Computed values

We ran r2SCAN on Na2HgGeS4 (space group Pmn21) and found that its heat of formation is -0.78 eV atom⁻¹.